Calculated properties

At the DFT (r2SCAN) level, Cs2RbMgF5 [Immm, orthorhombic] shows a hole effective mass along the c axis of 4.3 m_e, an a-axis hole effective mass of 8.9 m_e and a m_h* along b of 14 m_e.